DFT results

We ran r2SCAN+rVV10 on Cs3PuSe6Th2 (space group C2/m) and found that its E_f is -1.82 eV/atom.
When BaFeLaMg2 (space group Imma) (C2/m configuration) is calculated with PBEsol, the E_f is 0.11 eV/atom.
We ran r2SCAN on As2Ga3P (space group Cmc2_1) and found that its E_f is -0.47 eV/atom.
We ran r2SCAN+rVV10 on CrMn2Te6Ti (space group R3) and found that its E_f is -0.54 eV/atom.
We ran PBEsol on Be2Cd3Te5 (space group I-4m2) and found that its E_f is -0.31 eV/atom.
We ran SG4 on MoRu3Si2 (space group P4/mmm) and found that its E_f is -0.55 eV/atom.
Experiment gives SnTe (Fm-3m) a formation enthalpy of -15.04 kcal/mol. We ran LAK on rock-salt SnTe (space group Fm-3m) and found that its E_f is -0.15 eV/atom.
When Al4ErNi (space group Cmcm) is calculated with r2SCAN, the E_f is -0.58 eV/atom.
We ran vdW-DF-cx on Al2CaGe2 (space group P-3m1) and found that its E_f is -0.44 eV/atom.
When GaInO3 (space group Pnma) (nonmagnetic calculation) is calculated with r2SCAN+U, the E_f is -2.00 eV/atom.
We ran TM on CaLa2NSn (space group P4/mmm) and found that its E_f is -1.08 eV/atom.
When Ni5Cr(PO4)6 (space group R3) is calculated with r2SCAN+U, the E_f is -1.89 eV/atom.